Calculated properties

Within DFT-r2SCAN, the (0001) AlPdBa surface (space group P63/mmc, No. 194) is found to have a surface energy of 0.80 J/m².
Ti2Co3Sn2 (space group R-3m) was studied in DFT-r2SCAN, where its density equals 8.01 g/cm³, its energy above competing phases equals 18 meV/atom, its cohesive energy equals 4.65 eV/atom and its states at Fermi level equals 0.24 per eV per atom.
Experimentally, SeO2 (downeyite, P42/mbc) has a density of 4.161 g/cm³ (X-ray). selenium dioxide (space group P63/m, No. 176) was studied in r2SCAN+rVV10, where its density equals 3.80 g/cm³ and its cohesive energy equals 3.51 eV/atom.
Within r2SCAN+D4, AgIF2 (space group R-3m, No. 166) is found to have a formation energy of -0.94 eV per atom.
Within VASP (PBE, initial state), the −2%-strained surface with H3CO–Si(O)(O)–Si–OH dimers is found to have a O 1s shift of 0.12 eV and a Si 2p shift of the left atom of 1.58 eV.
ZrCa4O6 (space group R-3c, No. 167) was studied in DFT-PBE (remark: doubtful: it includes the strain energy of another functional's geometry), where its formation energy equals -2.98 eV per atom.
In experiments on unstrained Li2S (Fm-3m), the density is 1.66 g/cm³. In experiments on unstrained Li2S (fluorite, Fm-3m), a = 5.7 Å. antifluorite Li2S (space group Fm-3m) (-1.2% biaxial strain in the (111) plane) was studied in DFT-PBEsol, where its lattice constant a equals 5.620 Å, its density equals 1.719 g/cm³, its mean distance to the nearest neighbour equals 2.427 Å, its shortest distance from S to its first shell of neighbours equals 2.427 Å, its longest distance from S to its first shell of neighbours equals 2.455 Å and its strain normal to the (111) plane equals 0.533 %.
An atomically thin sheet of 1T-Nb2CS2 (1 ML) was studied in PBE+D3(BJ), where its cleavage energy equals 0.60 J/m².
Within DFT-r2SCAN, RbBO2 (space group R-3c) is found to have a density of 3.30 g/cm³, an energy above competing phases of -51 meV/atom and a cohesive energy of 5.60 eV/atom.
Within DFT-HSE06, K3AuO (space group Pm-3m) is found to have a theoretical least direct gap of 1.52 eV.
AlBN2 (space group R3m, No. 160) was studied in DFT-PBEsol, where its lowest optical phonon at the zone centre (negative if imaginary) equals 300.7 cm⁻¹, its mean lattice thermal conductivity at 300 K equals 32.17 W/(m K), its lattice thermal conductivity across the c axis at 300 K equals 28.52 W/(m K) and its mean lattice thermal conductivity at 300 K with a single isotope of each element equals 32.55 W/(m K).
Sn4IrNa (space group I4/mcm, No. 140) was studied in DFT-r2SCAN, where its density equals 7.75 g/cm³, its cohesive energy equals 3.72 eV/atom and its states at Fermi level equals 0.22 per eV per atom.